Calculated properties

crystal & symmetry & method & result \\
\hline
tantalum palladium silicide Ta$_{2}$PdSi$_{2}$ & Immm & mBEEF & cell volume (Z = 2) 146.6 Å³ \\
strontium calcium silicide Sr$_{3}$CaSi$_{8}$ & R32 & DFT (r2SCAN) & conventional cell volume (hexagonal axes) 822.6 Å³; number of formula units Z 3; volume per atom 22.85 Å³ \\
SO$_{2}$ & P2$_{1}$ & HSE06+D3 & unit cell volume 117.4 Å³; number of atoms in the cell 6; volume per atom 19.57 Å³ \\
Zr2SiGeO8 & I-4m2 & DFT (PBEsol) & unit cell volume (24 atoms) 272.2 Å³ \\
holmium iridium silicide Ho$_{5}$Ir$_{4}$Si$_{10}$ & P4/mbm & DFT (r2SCAN) & unit cell volume (38 atoms) 669.2 Å³ \\
molybdenum nitride MoN$_{2}$ & Fd-3m & mBEEF & unit cell volume 602.8 Å³; number of formula units Z 8; volume per atom 25.11 Å³ \\
ordered Sn$_{0.25}$Si$_{0.25}$Ge$_{0.5}$ & P3m1 & DFT (PBE) & cell volume V 103.3 Å³; number of atoms in the cell 4 \\
Ga$_{4}$NPAs$_{2}$ & Pmm2 & DFT (r2SCAN) & volume of the conventional unit cell 150.8 Å³; number of atoms in the cell 8 \\